Computed values

* Fe$_2$Ni$_8$Pd (No. 12): r2SCAN elastic constant (C46) -1.0 GPa
* Al2Si4O10(O2) (P-1): r2SCAN+rVV10 elastic constant (C45) 5.4 GPa, elastic constant (C46) 0.4 GPa, elastic constant (C56) -0.1 GPa
* Ni4Rh4Ga (I4/mmm): r2SCAN elastic constant (C11) 374 GPa, elastic constant (C12) 105 GPa, elastic constant (C13) 161 GPa, elastic constant (C33) 303 GPa, elastic constant (C44) 123 GPa, elastic constant (C66) 50.6 GPa
* CaBiSe2F (P4/nmm): r2SCAN+rVV10 elastic constant (C11) 114 GPa, elastic constant (C12) 47.6 GPa, elastic constant (C13) 33.7 GPa, elastic constant (C33) 74.1 GPa, elastic constant (C44) 9.4 GPa, elastic constant (C66) 59.6 GPa